Computed values

LiFeSiO4 (Pc)
functional: r²SCAN+U
calculated density: 3.00 g/cm3